First-principles data

Si0.79Zr0.16Al0.05O0.87N0.74 glass by r²SCAN+rVV10 (remark: a learned potential made the glass) → density 3.22 g/cm³
Au3InBi (#156), under biaxial strain of +1% in the (0001) plane by r2SCAN → lattice constant a 4.699 Å, lattice constant c 6.113 Å, density 12.99 g/cm³, mean distance to the nearest neighbour 2.818 Å, shortest distance from Au to its first shell of neighbours 2.776 Å, longest distance from Au to its first shell of neighbours 3.627 Å
Al0.4O0.6 glass, cobalt at an interstitial site (Co_{i}), averaged over sites by r2SCAN (remark: the same calculation in HSE06 failed its lab check; a learned potential made the glass) → transition level above valence band (+3/+2) -0.50 eV, transition level above valence band (+2/+1) 1.90 eV, transition level above valence band (+1/0) 3.52 eV
TiNiRhSn (#119) by r2SCAN → quadrupole coupling size (Ni) 16.5 MHz, highest NQR line (Ni) 8.26 MHz, field gradient Vzz (Rh) -3.34 ×10²¹ V/m², field gradient's asymmetry (Rh) 0.00, field gradient Vzz (Sn) 7.44 ×10²¹ V/m², field gradient's asymmetry (Sn) 0.00
Zr6MnFe5 (Immm) by r2SCAN → elastic constant (C44) 31.9 GPa, elastic constant (C55) 56.7 GPa, elastic constant (C66) 35.5 GPa
GdCuTeS (#14) by r2SCAN → field gradient Vzz (Gd) -10.0 ×10²¹ V/m², field gradient's asymmetry (Gd) 0.66, quadrupole coupling size (Gd) 308 MHz, highest NQR line (Gd) 165 MHz, field gradient Vzz (Cu) -1.79 ×10²¹ V/m², field gradient's asymmetry (Cu) 0.34
ZrPtAgIn (#216) by r2SCAN → plasma frequency 3.15 eV, rms Fermi velocity 4.63 ×10⁵ m/s, resistivity times mean free path 23.6 ×10⁻¹⁶ Ω m²
KV(SO4)2 (R-3) by r²SCAN+U → elastic constant (C15) 2.4 GPa
ScPS4 (#14) by r²SCAN+rVV10 → exfoliation energy 15.3 meV/Å², exfoliation energy 49 meV/atom, layer ionisation energy 6.68 eV, layer electron affinity 4.50 eV, layer thickness between outermost nuclei 4.97 Å
In2Ge2O7 (#227), tellurium dopant on an oxygen site (Te_{O}) (2-fold site), 1/28 substitution by HLE17 → theoretical widest gap near the Fermi level 0.305 eV, theoretical gap between filled and empty levels 0.305 eV [measured: undoped In2Ge2O7 (C2/m): band gap 4.43 eV]
Gd2MgTiO6 (#14) by r2SCAN → Neel temperature 5.4 K, mean field temperature 7.6 K, Curie Weiss temperature -6.8 K, magnon bandwidth 0.60 meV, fastest magnon speed 0.19 km/s
V3Ru2Ir (#12), using the V3Co2Ir cell parameters by PET-OMat-S (machine-learned potential) → lowest optical phonon at the zone centre (negative if imaginary) 85.41 cm⁻¹